At the HSE06 level, YMn₇O₁₂ [Im3̄, cubic] shows a maximum absolute site-projected moment within Mn spheres of 3.50 μB. According to HSE06, Cs₂MnSn₃O₈ [R3m, rhombohedral] has a maximum absolute site-projected moment within Mn spheres of 4.21 μB. According to HSE06, Mn₅CrO₁₂ [C2/m, monoclinic] has a maximum absolute site-projected moment within Mn spheres of 2.71 μB and a maximum absolute site-projected moment within Cr spheres of 1.75 μB. According to HSE06, KCeTiO₄ [P4/nmm, tetragonal] has a maximum absolute site-projected moment within Ce spheres of 0.93 μB.